First-principles data

roquesite (CuInS₂) by PET-OMat-S (machine-learned potential) -> volume of the conventional unit cell 347.6 Å³, number of atoms in the cell 16, volume per atom 21.72 Å³
iron gallium oxide (FeGa₃O₆) (Ia-3) by r²SCAN+U -> conventional cell volume 808.0 Å³, number of atoms in the cell 80
NiRu3Co4 (C222) by GGA-PBEsol -> conventional cell volume 183.0 Å³, number of formula units Z 2, volume per atom 11.44 Å³
zirconium germanide (ZrGe) (P6₃/mmc) by GGA-PBEsol -> volume of the conventional unit cell (4 atoms) 79.30 Å³
Rh8SnSb2 (Immm) by r²SCAN -> unit cell volume (Z = 2) 353.3 Å³
Au₂In₂Sn intermetallic (P-3m1) by r²SCAN -> conventional cell volume (5 atoms) 119.5 Å³
W₆AlSiC₄ (P-6m2) by PET-MAD-S 1.6 (machine-learned potential) -> unit cell volume (Z = 1) 145.4 Å³, volume per atom 12.12 Å³
Sc2Hf3Co3Cu2Sn2Sb3 (Imm2) by r²SCANh -> unit cell volume (Z = 2) 561.9 Å³, volume per atom 18.73 Å³
InAlBN₃ (P3m1) by r²SCAN -> unit cell volume 63.20 Å³, number of formula units Z 1
Mo₄As₂S₁₁ (P3) by r²SCAN+rVV10 -> unit cell volume 375.7 Å³, number of atoms in the cell 17, volume per atom 22.10 Å³
calcium nickel silicide (CaNiSi₂) (R3m) by GGA-PBEsol -> cell volume V (hexagonal axes) 209.3 Å³, number of atoms in the cell 12
Mg2Pt3Al (Cmmm) by r²SCAN -> unit cell volume (24 atoms) 361.7 Å³